{"formula": "Co3Al", "sg": "Cmcm", "xc": "r2SCAN meta-GGA", "energy above hull [meV/atom]": 37, "cohesive energy [eV/atom]": 4.67, "states at Fermi level [per eV per atom]": 0.68, "unenhanced Sommerfeld coefficient [mJ/(mol K²)]": 6.40, "density [g/cm³]": 7.44}
{"formula": "Sc6P2S", "sg": "P2_1/c", "xc": "r2SCAN meta-GGA", "energy above hull [meV/atom]": 44, "cohesive energy [eV/atom]": 4.99, "states at Fermi level [per eV per atom]": 0.87, "unenhanced Sommerfeld coefficient [mJ/(mol K²)]": 18.36, "density [g/cm³]": 3.36}
{"formula": "LaAlO3", "sg": "C2/c", "xc": "r2SCAN, harmonic, at constant volume", "harmonic heat capacity at 298 K by r2SCAN [J/(mol K)]": 92.0, "measured": "La2Al2O6 (R-3c): heat capacity 185.29 J/(mol K) (298 K)"}
{"formula": "K2NiCl4", "sg": "P4/mmm", "xc": "r2SCAN meta-GGA", "lowest optical phonon at the zone centre (negative if imaginary) [cm⁻¹]": 91.52, "mean linear thermal expansion coefficient at 300 K [10⁻⁶/K]": 35.08, "thermal expansion coefficient across the c axis at 300 K [10⁻⁶/K]": 23.27, "thermal expansion coefficient along the c axis at 300 K [10⁻⁶/K]": 58.70, "mean Grüneisen parameter at 300 K": 1.220, "heat capacity at constant pressure at 300 K [J/(mol K)]": 170.45}
{"formula": "ordered AlAs0.2Sb0.8", "sg": "I-4m2", "xc": "DFT (PBEsol)", "lowest optical phonon at the zone centre (negative if imaginary) [cm⁻¹]": 51.10, "mean linear thermal expansion coefficient at 300 K [10⁻⁶/K]": 2.926, "mean Grüneisen parameter at 300 K": 0.369, "heat capacity at constant pressure at 300 K [J/(mol K)]": 45.36, "entropy at 298.15 K [J/(mol K)]": 66.20}
{"formula": "orthorhombic ZnSnN2", "sg": "Pna2_1", "xc": "harmonic phonons in HSE06 (as a correction to r2SCAN's)", "vibrational entropy at 298 K by HSE06 [J/(mol K)]": 80.0, "harmonic heat capacity at 298 K by HSE06 [J/(mol K)]": 74.8, "ratio of the lowest phonon gap's upper edge to its lower (1 if there is no gap) by HSE06": 1.63, "highest phonon at Γ without the LO shift by HSE06 [cm⁻¹]": 691, "most imaginary phonon (negative, or 0 if there is none) by HSE06 [cm⁻¹]": 0, "lowest optical phonon at Γ (negative if imaginary) by HSE06 [cm⁻¹]": 105}
{"formula": "ZnBr2", "sg": "I41/acd", "xc": "r2SCAN+rVV10", "vibrational entropy (50 K) [J/(mol K)]": 26.7, "vibrational entropy (100 K) [J/(mol K)]": 58.5, "vibrational entropy (200 K) [J/(mol K)]": 102.0, "vibrational entropy (298 K) [J/(mol K)]": 130.2, "vibrational entropy (600 K) [J/(mol K)]": 181.5, "vibrational entropy (1000 K) [J/(mol K)]": 219.6, "measured": "standard entropy 138.5 J/(mol K) (298 K)"}
{"formula": "ordered CdSiAs0.5P1.5", "sg": "C2", "xc": "r2SCAN meta-GGA", "isochoric heat capacity (50 K) [J/(mol K)]": 23.6, "isochoric heat capacity (100 K) [J/(mol K)]": 46.8, "isochoric heat capacity (200 K) [J/(mol K)]": 74.8, "isochoric heat capacity (298 K) [J/(mol K)]": 86.4, "isochoric heat capacity (600 K) [J/(mol K)]": 96.0, "isochoric heat capacity (1000 K) [J/(mol K)]": 98.4}
{"formula": "Ni3Zn2Al2", "sg": "R-3m", "xc": "r2SCAN meta-GGA", "energy above hull [meV/atom]": 58, "cohesive energy [eV/atom]": 3.86, "states at Fermi level [per eV per atom]": 0.29, "unenhanced Sommerfeld coefficient [mJ/(mol K²)]": 4.76, "density [g/cm³]": 6.71}
{"formula": "VS3", "sg": "P-1", "xc": "PBEsol+DMFT", "electronic heat capacity coefficient γ [mJ/(mol K²)]": 15.636}
{"formula": "Ca2NdRuO6", "sg": "Pc", "xc": "r2SCAN+rVV10, quasi-harmonic to first order, at constant pressure, with the electrons' part, if any", "heat capacity at constant pressure at 300 K by r2SCAN [J/(mol K)]": 200}
{"formula": "LaSc4In5", "sg": "P4/mmm", "xc": "r2SCAN meta-GGA", "energy above hull [meV/atom]": 42, "cohesive energy [eV/atom]": 3.74, "states at Fermi level [per eV per atom]": 0.55, "unenhanced Sommerfeld coefficient [mJ/(mol K²)]": 13.0, "density [g/cm³]": 6.20}
{"formula": "Sc8CN3S4", "sg": "R-3m", "xc": "r2SCAN meta-GGA", "energy above hull [meV/atom]": 36, "cohesive energy [eV/atom]": 6.11, "states at Fermi level [per eV per atom]": 0.32, "unenhanced Sommerfeld coefficient [mJ/(mol K²)]": 12.0, "density [g/cm³]": 3.87}
{"formula": "SrZrBi3", "sg": "Pbcm", "xc": "r2SCAN+rVV10", "energy above hull [meV/atom]": 48, "cohesive energy [eV/atom]": 3.71, "states at Fermi level [per eV per atom]": 0.58, "unenhanced Sommerfeld coefficient [mJ/(mol K²)]": 6.80, "density [g/cm³]": 8.49, "formation energy with spin-orbit coupling [eV/atom]": -0.597}
{"formula": "Hf5VFe4", "sg": "P4/mmm", "xc": "r2SCAN meta-GGA", "energy above hull [meV/atom]": 51, "cohesive energy [eV/atom]": 5.62, "states at Fermi level [per eV per atom]": 0.33, "unenhanced Sommerfeld coefficient [mJ/(mol K²)]": 7.7, "density [g/cm³]": 12.05, "formation energy with spin-orbit coupling [eV/atom]": -0.122}
{"formula": "LiGaW2O8", "sg": "P2/c", "xc": "r2SCAN meta-GGA", "isochoric heat capacity (50 K) [J/(mol K)]": 28, "isochoric heat capacity (100 K) [J/(mol K)]": 83, "isochoric heat capacity (200 K) [J/(mol K)]": 170, "isochoric heat capacity (298 K) [J/(mol K)]": 218, "isochoric heat capacity (600 K) [J/(mol K)]": 272, "isochoric heat capacity (1000 K) [J/(mol K)]": 289}
{"formula": "LaCu2Ga2", "sg": "I4/mmm", "xc": "r2SCAN meta-GGA", "energy above hull [meV/atom]": 15, "cohesive energy [eV/atom]": 3.96, "states at Fermi level [per eV per atom]": 0.55, "unenhanced Sommerfeld coefficient [mJ/(mol K²)]": 6.45, "density [g/cm³]": 7.32}
{"formula": "CuGeAs2", "sg": "I-42d", "xc": "r2SCAN, harmonic, at constant volume", "harmonic heat capacity at 298 K by r2SCAN [J/(mol K)]": 93.6}
{"formula": "amorphous Fe75P25", "xc": "r2SCAN meta-GGA", "remark": "a learned potential made the glass", "vibrational entropy at 300 K [k_B per atom]": 3.32, "zero-point energy [meV/atom]": 41.1}
{"formula": "La3CoGa3Si2", "sg": "P-62m", "xc": "r2SCAN meta-GGA", "energy above hull [meV/atom]": 182, "cohesive energy [eV/atom]": 4.41, "states at Fermi level [per eV per atom]": 0.28, "unenhanced Sommerfeld coefficient [mJ/(mol K²)]": 6.03, "density [g/cm³]": 6.32}
{"formula": "YSc2AgC", "sg": "P4/mmm", "xc": "r2SCAN meta-GGA", "energy above hull [meV/atom]": 57, "cohesive energy [eV/atom]": 4.95, "states at Fermi level [per eV per atom]": 0.53, "unenhanced Sommerfeld coefficient [mJ/(mol K²)]": 6.30, "density [g/cm³]": 4.96}
{"formula": "LaFeRu", "sg": "Imma", "xc": "r2SCAN meta-GGA", "energy above hull [meV/atom]": 108, "cohesive energy [eV/atom]": 5.02, "states at Fermi level [per eV per atom]": 0.64, "unenhanced Sommerfeld coefficient [mJ/(mol K²)]": 4.56, "density [g/cm³]": 8.86}
{"formula": "Pt2AuIn2", "sg": "Immm", "xc": "r2SCAN meta-GGA", "energy above hull [meV/atom]": 104, "cohesive energy [eV/atom]": 4.31, "states at Fermi level [per eV per atom]": 0.34, "unenhanced Sommerfeld coefficient [mJ/(mol K²)]": 4.00, "density [g/cm³]": 14.45, "formation energy with spin-orbit coupling [eV/atom]": -0.368}
{"formula": "TaNbRuCu", "sg": "P2/m", "xc": "PBEsol+DMFT", "electronic heat capacity coefficient γ [mJ/(mol K²)]": 7.612}
{"formula": "AuZn", "sg": "P213", "xc": "r2SCAN meta-GGA", "energy above hull [meV/atom]": 0.0, "cohesive energy [eV/atom]": 2.68, "states at Fermi level [per eV per atom]": 0.27, "unenhanced Sommerfeld coefficient [mJ/(mol K²)]": 1.26, "density [g/cm³]": 13.72, "formation energy with spin-orbit coupling [eV/atom]": -0.243, "measured": "AuZn (Pm-3m): formation enthalpy -46.1 kJ/mol (298 K)"}
{"formula": "LaRh2Si2N", "sg": "I4/mmm", "xc": "PBEsol+DMFT", "electronic heat capacity coefficient γ [mJ/(mol K²)]": 4.962}
{"formula": "Zr3Co6Ga2", "sg": "Im-3m", "xc": "r2SCAN meta-GGA", "energy above hull [meV/atom]": 55, "cohesive energy [eV/atom]": 4.97, "states at Fermi level [per eV per atom]": 0.87, "unenhanced Sommerfeld coefficient [mJ/(mol K²)]": 22.5, "density [g/cm³]": 8.05}
{"formula": "CoPd3Zn4", "sg": "P4/mmm", "xc": "r2SCAN meta-GGA", "energy above hull [meV/atom]": 43, "cohesive energy [eV/atom]": 3.29, "states at Fermi level [per eV per atom]": 0.27, "unenhanced Sommerfeld coefficient [mJ/(mol K²)]": 5.12, "density [g/cm³]": 9.82}
{"formula": "Sc2CoIn", "sg": "P4/mmm", "xc": "PBEsol+DMFT", "electronic heat capacity coefficient γ [mJ/(mol K²)]": 11.404}
{"formula": "KTa3O8", "sg": "P2_1/c", "xc": "r2SCAN, harmonic", "ratio of the lowest phonon gap's upper edge to its lower (1 if there is no gap) by r2SCAN": 1.02, "zero-point energy by r2SCAN [meV per atom]": 67.8, "vibrational entropy at 298 K by r2SCAN [J/(mol K)]": 244}
{"formula": "Ta2WMo6", "sg": "C2/m", "xc": "r2SCAN meta-GGA", "energy above hull [meV/atom]": 28, "cohesive energy [eV/atom]": 6.51, "states at Fermi level [per eV per atom]": 0.46, "unenhanced Sommerfeld coefficient [mJ/(mol K²)]": 9.72, "density [g/cm³]": 12.84, "formation energy with spin-orbit coupling [eV/atom]": -0.101}
{"formula": "ScHfZr14", "sg": "Amm2", "xc": "r2SCAN meta-GGA", "energy above hull [meV/atom]": 79, "cohesive energy [eV/atom]": 5.57, "states at Fermi level [per eV per atom]": 0.97, "unenhanced Sommerfeld coefficient [mJ/(mol K²)]": 36.6, "density [g/cm³]": 6.69, "formation energy with spin-orbit coupling [eV/atom]": 0.061}